Y₆Ag₅Ge (space group Cmmm, No. 65) by r²SCAN -> Re ε_r at 633 nm wavelength -1.9, absorptive part ε_2 of the complex permittivity for 633 nm light 11